Computed values

Calculations on the hafnium ruthenium aluminum silicide Hf3RuAl3Si2 [P-62m] with r2SCAN yield a position of the reflectivity dip of 510 nm and a reflectance at the dip minimum of 47 %. Calculations on Al8C3N4 [R-3m] with HSE06 yield a calculated band gap of 0.00 eV. With r2SCAN+rVV10, we obtain for the rubidium lanthanum mercury bromide RbLaHg2Br8 [P-1] a volume per atom of 35.5 A^3/atom. With r2SCAN, we obtain for intermetallic Sc6MgHf2 [P-6m2] a magnetic moment per atom of 0.00 μ_B/atom. With r2SCAN, we obtain for pentacopper silicide (Cu5Si) [Amm2] a shortest Cu–Si distance of 2.49 angstrom and a Cu–Cu nearest-neighbor distance of 2.50 angstrom. Calculations on intermetallic Hf2Ta3Pt [R-3m] with MS-B86bl yield a heat of formation of -0.39 eV/atom. With r2SCAN, we obtain for the Cu2ZnSnSeS3 (11-1) surface [P1] (Se-terminated, with CuZn beneath) a workfunction of 5.57 eV. Calculations on Zr3Ni2AuAl3 [P-62m] with r2SCAN yield a DOS(E_F) (with SOC) of 0.49 per eV per atom.